At the r2SCAN+rVV10 level, C₁₆H₃₂O₄ [P1̄] shows an elastic constant (C45) of 0.3 GPa, an elastic constant (C46) of 0.3 GPa and an elastic constant (C56) of 0.4 GPa.